DFT results

NaNiF3 [Cmcm] by r2SCAN+U => bulk/shear modulus ratio 2.16, longitudinal sound velocity vL 5.45 km/s, speed of sound (transverse waves) 2.92 km/s, Debye velocity 3.26 km/s, Debye temperature θD 436 K, amorphous limit of the lattice thermal conductivity 1.3 W/(m K)
Al4InP4Sb [R3m], ε_[11-20] = -1.5%, uniaxial by DFT (r2SCAN) => strain energy per atom 1.887 meV per atom, σ_uniaxial (tensile > 0) -1.752 GPa
Sc2Rh4GaSn [R-3m] by DFT (r2SCAN) => cell volume per atom 16 Å^3/atom
AgBi3O10P2(001) surface [P1], top layer Ag, then O, from the bulk band edges by hybrid DFT (HSE06) => CBM depth below vacuum 2.4 eV